First-principles data

r2SCAN meta-GGA predicts that PaPt3 in P63/mmc has a room-temperature resistivity of 26.0 micro-ohm cm.
PBEsol+SOC predicts that Sc<sub>4</sub>GeTe<sub>3</sub> in Cmmm, #65 has a room-temperature resistivity of 32.0 micro-ohm cm.